Calculated properties

compound, theory, remark, result
tetragonal YSi2(001) grown on orthorhombic GaO2H(100), r²SCAN+rVV10, this method failed a lab check: work of separation, work of separation W_sep 0.29 J m-2
Cd(0001) on TiO2(101) (anatase structure), r²SCAN+rVV10, this method failed a lab check: a work of adhesion's change between two substrates, "work of separation W_sep 0.59 J m-2; effective work of adhesion min(W_sep, 2γ_metal) 0.59 J m-2; contact angle θ 73 deg"